DFT results

AgHgF<sub>7</sub> (C2/c, no. 15); DFT-PBE; magnetic moment: 0.00 μB/formula unit
chalcopyrite CuInS2 (I-42d); DFT (r2SCAN); magnetic moment: 0.00 μB/formula unit
Pd2Pt (C2/m); optB86b-vdW; magnetic moment: 0.00 μB/formula unit
LaCoGe<sub>3</sub> (I4mm, no. 107); PBE+D3; magnetic moment: 0.00 μB/formula unit